Formula; Space group; Method; Theoretical E_gap [eV]
Hf2FeAl3; R-3m; r2SCAN; 0.0
In7AlP8; F-43m; HSE06; 1.7